First-principles data

Mo2O3 in R-3c, temperature: 300, grain: 20 | r2SCAN+U (remark: without scattering by spins) | phonon thermal conductivity κ$_{ph}$ in the direction where it is highest, from the Boltzmann equation with r2SCAN+U at 300 K 41.02 W/(m·K) | average κ$_L$ at 300 K without isotope scattering (r2SCAN+U, phonon BTE) 31.39 W/(m·K) | lattice thermal conductivity along the a axis at 300 K from the Boltzmann transport equation with r2SCAN+U 24.45 W/(m·K) | lattice thermal conductivity along the b axis at 300 K (BTE, r2SCAN+U) 24.45 W/(m·K) | lattice thermal conductivity along the c axis at 300 K (BTE, r2SCAN+U) 41.02 W/(m·K)